With HSE06, we obtain for ZrBaF<sub>6</sub> [Fm-3m] a calculated minimum vertical gap between the valence and conduction bands of 9.16 eV and a theoretical density of 2.90 g cm⁻³. With r²SCAN+rVV10, we obtain for Cs2Cd3Se4 [Ibam] a calculated minimum vertical gap between the valence and conduction bands of 2.14 eV. With HSE06+D3, we obtain for MgSr<sub>2</sub>Br<sub>6</sub> [P-31m] a calculated minimum vertical gap between the valence and conduction bands of 5.23 eV and a theoretical density of 3.88 g cm⁻³. Calculations on TlLiSe<sub>2</sub> [P-3m1] with HSEsol yield a calculated minimum vertical gap between the valence and conduction bands of 1.24 eV, a calculated band gap including spin-orbit coupling of 0.70 eV, a theoretical density of 7.02 g cm⁻³ and a formation energy with respect to competing phases of 118 meV atom⁻¹.